MgMnNi6 in No. 225 / r²SCAN / net moment per formula unit: 6.37 μB
CaVO2 in No. 166 / r2SCANh / net moment per formula unit: 0.00 μB
monoclinic europium molybdate / r2SCAN+U (remark: the magnetic order is undecided) / net moment per formula unit: 12.00 μB
Si3I8 in C2 / rev-vdW-DF2 / net moment per formula unit: 0.00 μB
wolframite-type MnMoO4 in P2/c / r2SCAN0 (remark: in its own antiferromagnetic order) / net moment per formula unit: 0.00 μB
PtCo2Cu3 in No. 187 / LDA (VWN) (remark: another spin order may be lower) / net moment per formula unit: 3.24 μB
TaWSi4 in No. 22 / r²SCAN / net moment per formula unit: 0.00 μB
HgAuTeI in No. 51 / HSE06+D3 / net moment per formula unit: 0.00 μB
WMo in No. 227 / r²SCAN / net moment per formula unit: 0.00 μB
NiFe5O8 in Cm / r2SCAN+U / net moment per formula unit: 14.0 μB
TiCoAl in No. 189 / WC / net moment per formula unit: 0.05 μB
chalcopyrite LiGaTe2 in I-42d / r2SCANh / net moment per formula unit: 0.00 μB
EuTiCr3As5 in No. 186 / r²SCAN (remark: the magnetic order is undecided) / net moment per formula unit: 8.98 μB
TlCu2S2 in No. 139 / r²SCAN / net moment per formula unit: 0.00 μB
RbBaZrNbO6 in No. 216 / r²SCAN / net moment per formula unit: 0.00 μB
NbCoB2 in No. 62 / r²SCAN / net moment per formula unit: 0.00 μB
CuPdTe2 in No. 160 / optB86b-vdW / net moment per formula unit: 0.00 μB
Sc3MgCu4 in No. 229 / r²SCAN / net moment per formula unit: 0.00 μB
MnSe (manganese selenide) in No. 225 / GGA-PBE (remark: not the ground state) / net moment per formula unit: 4.51 μB
ZrTaC2 in No. 166 / r²SCAN / net moment per formula unit: 0.00 μB
RhB (rhodium monoboride) in No. 187 / r2SCAN+rVV10 / net moment per formula unit: 0.00 μB
Co3Pd in I4/mmm / r2SCAN+rVV10 / net moment per formula unit: 6.12 μB
RuFeBr6 in No. 146 / rev-vdW-DF2 (remark: doubtful; another spin order may be lower) / net moment per formula unit: 3.66 μB
KBe4SiAs2 in No. 123 / r²SCAN / net moment per formula unit: 0.00 μB
Pt3Hg2Tl in No. 191 / GGA-PBEsol / net moment per formula unit: 0.00 μB
CoNi3Cu2 in P4mm / HSE06 (remark: doubtful: the cells may be in different spin or electronic states, so their differences needn't come from the stated change; another spin order may be lower) / net moment per formula unit: 4.17 μB
Pd3SiTe5 in No. 157 / r²SCAN / net moment per formula unit: 0.00 μB
Co2PtNiSi4 in No. 38 / GGA-PBEsol (remark: another spin order may be lower) / net moment per formula unit: 0.60 μB
chalcopyrite copper gallium diselenide / GGA-PBEsol / net moment per formula unit: 0.00 μB
MnPdGe in No. 189 / LDA / net moment per formula unit: 3.22 μB
MnZn in No. 221 / GGA-PBE (remark: other calculations of this phase find no net moment) / net moment per formula unit: 2.90 μB
GdBrCl in No. 156 / r2SCAN+rVV10 / net moment per formula unit: 8.00 μB